According to r²SCAN+rVV10, La6 Mn1 Sb2 (P-62m) has a net spin moment of 0.14 μB/atom.